DFT results

Formula; Symmetry; Method; p-type limit of EF − EV [eV]; n-type Fermi-level limit below the conduction band edge [eV]
Y2SrSi3O10; P-1; r²SCAN with HSE06 band edges; 2.01; 1.70
zinc hexathiohypodiphosphate; C2/m; r²SCAN+rVV10 with HSE06 band edges; 0.37; 1.63